Computed values

When HfLaSb in #139 is calculated with r²SCAN+rVV10, the unit cell volume is 330.6 Å³ and the number of atoms in the cell is 12.
We ran DFT (PBEsol) on AgTeCl5F in #107 and found that its volume of the conventional unit cell (Z = 2) is 468.6 Å³.
We ran GFN1-xTB (tight binding) on Ti3HfO8 in #10 and found that its unit-cell volume is 117.2 Å³ and its number of formula units Z is 1.
When Mg5Te4Se in #160 is calculated with HSE06+D3, the cell volume V (hexagonal axes) is 706.5 Å³ and the number of formula units Z is 3.
When InSbSe3 in #12 is calculated with r²SCAN+rVV10, the volume of the conventional unit cell is 536.6 Å³ and the number of atoms in the cell is 20.
When ordered Mg0.5Cd0.25Hg0.25Te in #8 is calculated with DFT (PBE), the unit cell volume is 567.5 Å³ and the number of atoms in the cell is 16.
When PtRhCo6 in #123 is calculated with r2SCAN meta-GGA, the volume of the unit cell is 96.48 Å³ and the number of atoms in the cell is 8.
When ordered CaLaAl0.5Ga1.5Si2 in #8 is calculated with r2SCAN meta-GGA, the cell volume V is 534.5 Å³ and the number of atoms in the cell is 24.
When AlMo2WN4 in #8 is calculated with PET-OMat-S (machine-learned potential), the volume of the conventional unit cell is 197.0 Å³ and the number of formula units Z is 2.
We ran DFT (PBEsol) on CdZn5S5Se in #3 and found that its cell volume is 246.7 Å³ and its number of atoms in the cell is 12.
When SbTeO in I4/mmm is calculated with r2SCAN meta-GGA, the volume of the unit cell is 265.1 Å³ and the number of formula units Z is 4.
When CrCo in R-3m is calculated with mBEEF, the conventional cell volume (hexagonal axes) is 62.23 Å³ and the number of formula units Z is 3.
When L10 FeNi is calculated with DFT-LDA, the cell volume V (2 atoms) is 20.68 Å³ and the volume per atom is 10.34 Å³.
We ran r2SCAN meta-GGA on Ni9Mg2Ce in #166 and found that its unit cell volume (hexagonal axes) is 471.2 Å³ and its number of formula units Z is 3.
We ran r2SCAN meta-GGA on rock-salt TlBr in Fm-3m and found that its unit cell volume is 298.6 Å³ and its number of formula units Z is 4.
When rhombohedral perovskite BiAlO3 is calculated with DFT (PBEsol), the conventional cell volume (hexagonal axes, 30 atoms) is 330.0 Å³.
We ran SevenNet-0 (machine-learned potential) on Zn2AuLaSi in #44 and found that its unit cell volume (Z = 2) is 196.5 Å³ and its volume per atom is 19.65 Å³.
When 3R beta-CuCNS is calculated with PET-MAD-S 1.6 (machine-learned potential), the volume of the unit cell (hexagonal axes) is 203.4 Å³, the number of formula units Z is 3 and the volume per atom is 16.95 Å³.
We ran rev-vdW-DF2 on Sc2Ge2Te5 in P-3m1 and found that its volume of the unit cell (9 atoms) is 256.8 Å³.
We ran r2SCAN meta-GGA on RuNi2Y4 in #12 and found that its unit cell volume (14 atoms) is 313.2 Å³ and its volume per atom is 22.37 Å³.
We ran DFT (PBEsol) on Ba4PBiO in I4mm and found that its unit cell volume (Z = 2) is 472.3 Å³.
When In2AsSb in P3m1 is calculated with r2SCAN meta-GGA, the cell volume V is 381.9 Å³ and the number of formula units Z is 3.
When CoNi2Ge3 in P4/mmm is calculated with HSE06 hybrid DFT, the unit cell volume (6 atoms) is 75.04 Å³ and the volume per atom is 12.51 Å³.
We ran r²SCAN+rVV10 on cubic Na3SbSe4 and found that its volume of the unit cell (Z = 2) is 409.4 Å³.